ScZrTa₂C₄ in I4/mmm by DFT-r2SCAN (remark: metallic, and in good metals electrons carry most of the heat) -> B/G 1.29, v_l 7.55 km s⁻¹, transverse acoustic velocity 4.65 km s⁻¹, Debye sound velocity v_D 5.13 km s⁻¹, Debye temperature 672 K, glass limit of κ_lat 1.8 W/(m K)
YNi₅Ge₃ in Pnma by DFT-r2SCAN (remark: metallic, and in good metals electrons carry most of the heat) -> B/G 2.80, v_l 5.40 km s⁻¹, transverse acoustic velocity 2.65 km s⁻¹, Debye sound velocity v_D 2.98 km s⁻¹, Debye temperature 371 K, glass limit of κ_lat 1.0 W/(m K)
PuSi in Pnma by DFT-r2SCAN (remark: metallic, and in good metals electrons carry most of the heat) -> B/G 1.44, v_l 3.88 km s⁻¹, transverse acoustic velocity 2.33 km s⁻¹, Debye sound velocity v_D 2.58 km s⁻¹, Debye temperature 272 K, glass limit of κ_lat 0.60 W/(m K)
Ho₂Au₂Sn in P4₂/mnm by DFT-r2SCAN (remark: metallic, and in good metals electrons carry most of the heat) -> B/G 2.29, v_l 3.41 km s⁻¹, transverse acoustic velocity 1.79 km s⁻¹, Debye sound velocity v_D 2.00 km s⁻¹, Debye temperature 210 K, glass limit of κ_lat 0.48 W/(m K)